First-principles data

DFT-r2SCAN predicts that Sc5ZnGa in R3m has a cell volume V (hexagonal axes) of 438.9 Å³ and a number of formula units Z of 3.
DFT-PBEsol gives BaRh2Ga in R-3m a cell volume (hexagonal axes, 12 atoms) of 277.7 Å³ and a volume per atom of 23.15 Å³.